DFT results

crystal & space group & system & functional & remark & result \\
\hline
monoclinic CdCu$_{2}$GeSe$_{3}$S & Cm & hole-type charge carriers & r2SCAN + spin-orbit coupling & The undoped crystal's own electrons and holes change the coefficient by 10 μV/K or more up to 10¹⁹ per cm³ at 600 K and up to 10²⁰ at 900 K, and the second set's often at heavier doping and lower temperature too. Those values, of which some even have their sign reversed, hang on the gap, and on giving electrons and holes the same relaxation time. r2SCAN usually makes a gap too narrow. HSE06 gives these bands a gap of 0.97 eV & Seebeck coefficient at 600 K and a carrier concentration of 1e+18 cm⁻³ -73 μV/K; Seebeck coefficient at 600 K and a carrier concentration of 1e+19 cm⁻³ 404 μV/K; Seebeck coefficient at 600 K and a carrier concentration of 1e+20 cm⁻³ 280 μV/K; Seebeck coefficient at 600 K and a carrier concentration of 1e+21 cm⁻³ 124 μV/K \\
monoclinic Ta$_{2}$Mg$_{3}$O$_{8}$ & C2/c & - & r2SCAN shifted to the HSE06 gap & - & refractive index at 589 nm nearly normal to the bc plane 1.87; 589 nm refractive index for polarization 7° off the c-axis 1.90; RI at 589 nm (along b) 1.90 \\
rhombohedral RuBiF$_{6}$ & R$\bar{3}$ & - & DFT-r2SCAN & - & hole effective mass m$_{h}$* in the (001) plane 21 m₀; hole effective mass along the c axis 49 m₀ \\
rhombohedral RbIBr$_{2}$ & R$\bar{3}$m & under uniaxial strain of +2.4% in the [0001] direction & DFT-r2SCAN & - & average electron effective mass 0.81 m₀ \\
GaN & - & pair made of a cadmium atom occupying a gallium lattice site and a lithium atom occupying a gallium lattice site & DFT-r2SCAN & - & lowest total energy found for defects 4.5 Å apart minus that of the nearest pair in the -3 charge state -0.38 eV \\
orthorhombic SnRh & Pnma & - & PBEsol+DMFT & - & calculated band gap E$_{g}$ 0.00 eV \\
trigonal ordered Zr$_{0.75}$Ti$_{0.25}$As & P3m1 & neutral arsenic vacancy (site 1 of 4), relative to the pure elements, supercell of 32 atoms & DFT-HSE06 & doubtful: it includes the strain energy of another functional's geometry & formation energy E$_{f}$ 3.79 eV \\
orthorhombic CoDy2BaO5 & Immm, #71 & - & r2SCAN+U & - & enthalpy of formation -3.17 eV atom⁻¹ \\
monoclinic NbAlO$_{4}$ & P2/c & (0 1 0) surface plane, outermost layer 2 O, subsurface Al, from the bulk band edges & DFT-r2SCAN & - & conduction band minimum below the vacuum level 3.83 eV \\
BeCN2 & Pna21 & - & DFT-r2SCAN & - & crystal density 3.32 g/cm^3; E$_{coh}$ 5.72 eV atom⁻¹ \\
orthorhombic PtRh$_{3}$Co & Cmcm & - & r2SCAN + spin-orbit coupling & - & orbital magnetic moment of cobalt with spins along the b axis 0.078 Bohr magnetons; Co orbital moment for magnetization along the c axis 0.079 Bohr magnetons \\
monoclinic ZnAsF$_{5}$ & C2/c & - & DFT-HSE06 & - & calculated direct gap E$_{g}$^dir 6.56 eV; calculated E$_{g}$ (with SOC) 6.52 eV \\
PbHfO3/YScO3 on PrScO3(001) & - & - & a dielectric-dependent hybrid + spin-orbit coupling & - & valence band offset ΔE$_{v}$ (positive if lower in the second layer) 0.784 eV; calculated band gap E$_{g}$ of the first layer 3.424 eV; calculated band gap E$_{g}$ of the second layer 6.354 eV \\
CdInBr3 & Pnma & - & the study of doping limits (r2SCAN+rVV10, against HSE06's band edges) & - & E$_{pin}$(p-type) − E$_{VBM}$ 0.80 eV; n-type dopability limit below the conduction-band minimum (CBM) 1.06 eV; doping limit (lesser of n-type and p-type) 0.80 eV \\
tetragonal Ir$_{5}$Zr$_{4}$Y & P4/mmm & - & DFT-r2SCAN & - & reflectance (λ = 450 nm) 39 %; reflectance (λ = 550 nm) 40 %; reflectance (λ = 633 nm) 49 %; reflectance (λ = 650 nm) 50 % \\
Nb$_{3}$Si(100)/tungsten trioxide (001) interface & - & - & r2SCAN+rVV10 & this method failed a lab check: work of separation & interfacial work of separation 2.56 J/m^2 \\
cubic In$_{2}$Pd$_{6}$Ca$_{3}$ & Im$\bar{3}$m & - & DFT-r2SCAN & - & compression modulus 74 GPa \\
Sr3Ga2As4 & C2/c & - & r2SCAN+rVV10 & - & Pugh ratio (K/G) 1.71; compressional wave velocity 4.27 km/s; shear-wave speed c$_{s}$ 2.45 km/s; mean acoustic wave velocity 2.72 km/s; Θ$_{D}$ 271 K; κ$_{min}$ 0.57 W/m·K \\
HfTi2Ni3PdAs4 & Pm & - & DFT-r2SCAN & - & mean Bader charge on hafnium atoms 1.67 e; mean Bader charge on titanium atoms 1.45 e; mean Bader charge on nickel atoms -0.17 e; mean Bader charge on palladium atoms -0.60 e; mean Bader charge on arsenic atoms -0.87 e \\
monoclinic SrAgSe$_{2}$O$_{6}$ & C2/c & - & r2SCAN and HSE06 & - & centre of the most intense infrared absorption band 638 1/cm; absolute infrared intensity of the most intense band 2374 km/mol; total infrared intensity 5548 km/mol; largest ω$_{LO}$ among the polar modes 861 1/cm \\
orthorhombic KAlC$_{2}$N$_{4}$ & Pnma & - & r2SCAN+rVV10 & - & crystal density 1.92 g/cm^3; E$_{coh}$ 5.54 eV atom⁻¹ \\
trigonal Sn$_{2}$MgCs$_{3}$Cl$_{9}$ & P$\bar{3}$m1 & - & r2SCAN+rVV10 & - & principal component of the electric field gradient at the magnesium site -0.012 ×10²¹ V/m²; Mg-site field-gradient asymmetry parameter 0.00; absolute value of the nuclear quadrupole coupling constant of magnesium 0.058 MHz; maximum magnesium nuclear quadrupole resonance (NQR) frequency 0.017 MHz; principal component of the electric field gradient at the tin site -0.41 ×10²¹ V/m²; Sn-site field-gradient asymmetry parameter 0.00 \\
trigonal Al$_{2}$InP$_{2}$As & P3m1 & - & DFT-r2SCAN & - & average electron effective mass 0.38 m₀ \\
monoclinic C$_{7}$H$_{4}$O$_{6}$Ru & P2$_{1}$/c & - & r2SCAN+rVV10 & - & H–O nearest-neighbor distance 1.01 angstrom; H–C nearest-neighbor distance 1.08 angstrom; C–O nearest-neighbor distance 1.14 angstrom; Ru–C nearest-neighbor distance 1.93 angstrom \\
tetragonal PdPbNaF$_{6}$ & P4$_{2}$nm & - & DFT-r2SCAN & - & Pd atomic magnetic moment μ(Pd) 0.63 Bohr magnetons \\
tetragonal GaZn$_{2}$Ca$_{3}$ & P4/mmm & ε$_{biax}$ = +0.5% in the (100) plane & r2SCAN+SOC & - & D(E) averaged from about 0.2 eV below to about 0.2 eV above E$_{F}$ 0.490 states/eV per atom; strain-induced change in total energy 0.200 meV/atom; mean in-plane stress σ$_{∥}$ (positive = tensile) 0.351 GPa \\
trigonal IrAl$_{2}$O$_{6}$ & P$\bar{3}$1m & - & DFT-r2SCAN & - & enthalpy of formation -2.08 eV atom⁻¹ \\
monoclinic Sr$_{5}$GeP$_{2}$ & P2$_{1}$/c & - & DFT-r2SCAN & - & enthalpy of formation -1.01 eV atom⁻¹ \\
orthorhombic ordered RbBr$_{0.5}$Cl$_{2.5}$ & Pmc2$_{1}$ & - & DFT-HSE06 & - & calculated direct gap E$_{g}$^dir 3.71 eV; calculated E$_{g}$ (with SOC) 3.67 eV \\
rhombohedral Al$_{3}$PdZr$_{2}$ & R$\bar{3}$m & under uniaxial strain of +1.5% in the [1$\bar{1}$00] direction & DFT-PBEsol & - & lowest zone-center optical phonon frequency (negative if imaginary) 111.9 1/cm \\
Ti7Nb8C16Bi & P-1 & - & DFT-r2SCAN & - & crystal density 6.90 g/cm^3; energy above the convex hull of competing phases 222 meV/atom; E$_{coh}$ 7.07 eV atom⁻¹; density of states at the Fermi level 0.31 per eV per atom \\
monoclinic MnLiF$_{4}$ & P2$_{1}$/c & T/K = 300 & r2SCAN+U & - & lattice thermal conductivity (k$_{L}$) 2.9 W/m·K; lattice thermal conductivity κ$_{l}$ in the absence of isotopic disorder 2.9 W/m·K; κ$_{L}$ at 100 nm grain size 2.6 W/m·K; phonon thermal diffusivity 0.92 mm²/s; isochoric volumetric heat capacity 3.13 MJ/(m³ K); heat-capacity-weighted anharmonic phonon linewidth as a percentage of frequency 6.9 \\